Calculations on ScHf3Al8 (space group P3m1) with r²SCAN yield a real part of the relative permittivity at 633 nm of 4.3 and an ε_2 at 633 nm of 26.

Calculations on YCoAl4 (space group Pmma) with r²SCAN yield a real part of the relative permittivity at 633 nm of -0.65 and an ε_2 at 633 nm of 27.